DFT results

| formula | space group | experiment | method | result |
|---|---|---|---|---|
| Gd₃Ni₁₉B₁₀ | C2/m | - | r2SCAN meta-GGA | energy above the convex hull 20 meV per atom; E_coh 5.48 eV per atom; DOS at the Fermi level 0.52 per eV per atom; bare linear specific-heat coefficient γb 39.4 mJ/(mol K²); density 8.62 g/cm^3 |
| Ca₃Ga₃As₄ | P2/m | - | PET-MAD, harmonic, at constant volume, on a structure that the potential relaxed and DFT didn't | MLIP harmonic CV(298 K) 237 J/(mol K) |
| Ni₄Pd₄Cu₅ | I4/m | - | r2SCAN meta-GGA | energy above the convex hull 65 meV per atom; E_coh 4.21 eV per atom; DOS at the Fermi level 0.70 per eV per atom; bare linear specific-heat coefficient γb 21.6 mJ/(mol K²); density 10.12 g/cm^3 |
| CoAgSn4 | C2/c | - | r2SCAN meta-GGA | energy above the convex hull 149 meV per atom; E_coh 3.29 eV per atom; DOS at the Fermi level 0.46 per eV per atom; bare linear specific-heat coefficient γb 6.48 mJ/(mol K²); density 7.62 g/cm^3; DFT+SOC formation energy 0.152 eV per atom |
| Zr₂Pd₉Ga | P4/mmm | - | r2SCAN meta-GGA | energy above the convex hull 0.0 meV per atom; E_coh 5.00 eV per atom; DOS at the Fermi level 0.20 per eV per atom; bare linear specific-heat coefficient γb 5.8 mJ/(mol K²); density 10.76 g/cm^3 |
| Li₂Ni₁₉Si₆O₃₂ | C2/m | - | harmonic phonons (r2SCAN, with PBEsol+U's Born charges) | phonon entropy at 298 K calculated with r2SCAN 909 J/(mol K); r2SCAN maximum zone-center phonon frequency without the nonanalytic correction 929 1/cm; lowest optical phonon frequency ω_opt(Γ) in r2SCAN (< 0 if imaginary) 69 1/cm; mode-averaged phonon frequency ω_avg from the r2SCAN meta-GGA 404 1/cm; ZPVE (r²SCAN) 75.2 meV per atom; lowest cell-doubling phonon frequency (r2SCAN, negative if imaginary) 37 1/cm |
| Sc₄HfGa₅ | P4/mmm | - | r2SCAN meta-GGA | energy above the convex hull 72 meV per atom; E_coh 4.26 eV per atom; DOS at the Fermi level 0.58 per eV per atom; bare linear specific-heat coefficient γb 13.8 mJ/(mol K²); density 6.36 g/cm^3; DFT+SOC formation energy -0.595 eV per atom |
| linnaeite (tricobalt tetrasulfide) (Co3S4) | - | standard entropy 184.6 J/(mol K) (298 K) | r2SCAN meta-GGA | phonon entropy at 50 K 5.6 J/(mol K); phonon entropy at 100 K 30.1 J/(mol K); phonon entropy at 200 K 95.9 J/(mol K); phonon entropy at 298 K 151.2 J/(mol K); phonon entropy at 600 K 263.2 J/(mol K); phonon entropy at 1000 K 350.7 J/(mol K) |